Crystal	Space group	Method	Imaginary part of the film's refractive index at 193 nm	Thin-film refractive index (n) at λ = 193 nm	Film thickness required to reach an optical density of 3 at 193 nm [nm]
rhombohedral BiIn$_2$Te	R$\bar{3}$m, rhombohedral	r2SCAN+rVV10, with independent particles	1.81	1.13	62